{"compound": "CdGa4Bi4S", "space_group": "R3m", "method": "r²SCAN+rVV10", "volumetric mass density [g/cc]": 6.92, "decomposition energy (negative if stable) [meV atom⁻¹]": 23, "cohesive energy per atom [eV/atom]": 2.81, "DOS(E_F) [per eV per atom]": 0.02}
{"compound": "ScZr₂In", "space_group": "I4/mmm, no. 139", "method": "DFT (PBEsol)", "volumetric mass density [g/cc]": 6.57, "decomposition energy (negative if stable) [meV atom⁻¹]": 24, "DOS(E_F) [per eV per atom]": 1.21}
{"compound": "Cu₂Li₂MoO₄", "space_group": "C2/m, no. 12", "method": "DFT (PBEsol)", "volumetric mass density [g/cc]": 5.685, "mean nearest-neighbour (NN) spacing [Å]": 1.960, "a-axis length [Å]": 10.98, "lattice parameter b [Å]": 2.761, "cell length c [Å]": 6.612, "interaxial angle β in the conventional cell [degrees]": 118.8}
{"compound": "SrRhO₆I", "space_group": "P312, no. 149", "method": "DFT (r2SCAN)", "volumetric mass density [g/cc]": 5.429, "mean nearest-neighbour (NN) spacing [Å]": 1.991, "a-axis length [Å]": 5.209, "cell length c [Å]": 5.382, "mean distance between the strontium site and the 6 closest atoms [Å]": 2.514}
{"compound": "MnCr4Ir4", "space_group": "Imm2", "method": "DFT (r2SCAN)", "remark": "not the ground state; doubtful", "volumetric mass density [g/cc]": 13.87, "mean nearest-neighbour (NN) spacing [Å]": 2.614, "a-axis length [Å]": 3.714, "lattice parameter b [Å]": 8.179, "cell length c [Å]": 8.134, "mean distance between the manganese site and the 12 closest atoms [Å]": 2.719}
{"compound": "GaAl₄Sb₅", "space_group": "R3m, no. 160", "method": "DFT (r2SCAN)", "volumetric mass density [g/cc]": 4.450, "mean nearest-neighbour (NN) spacing [Å]": 2.669, "a-axis length [Å]": 4.363, "cell length c [Å]": 53.41, "mean distance between the antimony site and the 4 closest atoms [Å]": 2.671}
{"compound": "Ge₂TeS₆", "space_group": "C2, no. 5", "method": "r²SCAN+rVV10", "volumetric mass density [g/cc]": 3.44, "decomposition energy (negative if stable) [meV atom⁻¹]": 29, "cohesive energy per atom [eV/atom]": 3.47}
{"compound": "Sr₂Pt₄InGe₃", "space_group": "P-4m2, no. 115", "method": "DFT (r2SCAN)", "volumetric mass density [g/cc]": 10.5}
{"compound": "YCu₃As₂", "space_group": "P-3m1, no. 164", "method": "DFT (r2SCAN)", "volumetric mass density [g/cc]": 7.332, "mean nearest-neighbour (NN) spacing [Å]": 2.549, "a-axis length [Å]": 4.089, "cell length c [Å]": 6.717, "mean separation ⟨d⟩ between arsenic and its 3 closest neighbors [Å]": 2.459}
{"compound": "amorphous Bi₀.₅₈Nb₀.₄₂O₁.₉₂", "method": "r²SCAN+rVV10", "remark": "a learned potential made the glass", "specific mass [g/cc]": 6.89}
{"compound": "γ2-Mn₅Al₈", "method": "DFT (r2SCAN)", "volumetric mass density [g/cc]": 4.33, "decomposition energy (negative if stable) [meV atom⁻¹]": 107, "cohesive energy per atom [eV/atom]": 3.63, "DOS(E_F) [per eV per atom]": 0.41}
{"compound": "Ti₂Ni₂PdPtAl₂", "space_group": "P-4m2, no. 115", "method": "DFT (r2SCAN)", "volumetric mass density [g/cc]": 8.51}
{"compound": "La₂CoHfO₆", "space_group": "C2/m, no. 12", "method": "r²SCAN+U", "volumetric mass density [g/cc]": 7.66, "decomposition energy (negative if stable) [meV atom⁻¹]": 22}
{"compound": "LaAgGa₂", "space_group": "R-3m, no. 166", "method": "DFT (r2SCAN)", "volumetric mass density [g/cc]": 7.110, "mean nearest-neighbour (NN) spacing [Å]": 2.786, "a-axis length [Å]": 4.400, "cell length c [Å]": 16.14, "mean distance between the silver site and the 6 closest atoms [Å]": 2.652}
{"compound": "CsSc₂W₆Si₆N₁₈", "space_group": "C2/m, no. 12", "method": "DFT (r2SCAN)", "volumetric mass density [g/cc]": 7.02, "cohesive energy per atom [eV/atom]": 6.31, "DOS(E_F) [per eV per atom]": 0.23}
{"compound": "Ca₂La₂TaNbV₂O₁₂", "space_group": "Pc, no. 7", "method": "r²SCAN+U", "volumetric mass density [g/cc]": 6.16, "decomposition energy (negative if stable) [meV atom⁻¹]": -10}
{"compound": "NeW₅₄", "space_group": "P-4m2, no. 115", "system": "spin-paired calculation", "method": "DFT (r2SCAN)", "volumetric mass density [g/cc]": 18.89, "cohesive energy per atom [eV/atom]": 7.61, "DOS(E_F) [per eV per atom]": 0.431}
{"compound": "CdPt₄S₅", "space_group": "I-4m2, no. 119", "method": "r²SCAN+rVV10", "volumetric mass density [g/cc]": 8.95, "decomposition energy (negative if stable) [meV atom⁻¹]": 85, "cohesive energy per atom [eV/atom]": 4.61}
{"compound": "Ag2Cu2TiS4", "space_group": "I-42m", "method": "r²SCAN+rVV10", "volumetric mass density [g/cc]": 4.76, "decomposition energy (negative if stable) [meV atom⁻¹]": 66, "cohesive energy per atom [eV/atom]": 4.13}
{"compound": "Mg₇Ag₁₂Ga", "space_group": "R3m, no. 160", "method": "DFT (r2SCAN)", "volumetric mass density [g/cc]": 7.25, "decomposition energy (negative if stable) [meV atom⁻¹]": 11, "cohesive energy per atom [eV/atom]": 2.61, "DOS(E_F) [per eV per atom]": 0.26}
{"compound": "amorphous Co40Fe40B20", "method": "DFT (r2SCAN)", "remark": "a learned potential made the glass", "gravimetric density [g/cc]": 7.837, "average coordination number": 12.3, "mean bond length [Å]": 2.444, "formation energy [eV/atom]": 0.00192}
{"compound": "BaIr₂O₅", "space_group": "P2₁/c, no. 14", "method": "DFT (r2SCAN)", "volumetric mass density [g/cc]": 9.30, "decomposition energy (negative if stable) [meV atom⁻¹]": 70, "cohesive energy per atom [eV/atom]": 5.24}
{"compound": "potassium sodium hexafluorosilicate", "space_group": "Pnma, no. 62", "method": "DFT (r2SCAN)", "volumetric mass density [g/cc]": 2.80, "decomposition energy (negative if stable) [meV atom⁻¹]": 6, "cohesive energy per atom [eV/atom]": 4.69}
{"compound": "lanthanum polonide", "space_group": "Fm-3m, no. 225", "method": "DFT (r2SCAN)", "volumetric mass density [g/cc]": 7.87, "decomposition energy (negative if stable) [meV atom⁻¹]": -61, "cohesive energy per atom [eV/atom]": 4.54, "DOS(E_F) [per eV per atom]": 0.80}